Calculated properties

orthorhombic PtPd5La6 (Immm); r²SCAN; average Bader volume of La 22.0 Å^3; average Bader volume of Pd 26.9 Å^3; average Bader volume of Pt 29.4 Å^3
monoclinic Co2Fe13 (C2/m); r²SCAN; average Bader volume of Fe 11.5 Å^3; average Bader volume of Co 12.0 Å^3
Ni15ZnGe4 (P4/mmm); r²SCAN; average Bader volume of Ni 10.7 Å^3; average Bader volume of Zn 10.4 Å^3; average Bader volume of Ge 12.3 Å^3
C36H30Ge2O2 (P-1); r2SCAN+rVV10; average Bader volume of Ge 11.0 Å^3; average Bader volume of H 6.9 Å^3; average Bader volume of C 12.0 Å^3; average Bader volume of O 15.9 Å^3
orthorhombic PdV2N (Pmmn); r²SCAN; average Bader volume of V 9.5 Å^3; average Bader volume of Pd 17.7 Å^3; average Bader volume of N 9.4 Å^3
Ag2S2O7 (P-1); r²SCAN; average Bader volume of Ag 18.5 Å^3; average Bader volume of S 3.8 Å^3; average Bader volume of O 14.0 Å^3
trigonal MoVC (P3m1); r²SCAN; average Bader volume of V 9.9 Å^3; average Bader volume of Mo 15.2 Å^3; average Bader volume of C 9.8 Å^3
orthorhombic WURbO6 (Imma); r2SCAN+U; average Bader volume of Rb 31.5 Å^3; average Bader volume of U 15.5 Å^3; average Bader volume of W 8.5 Å^3; average Bader volume of O 16.4 Å^3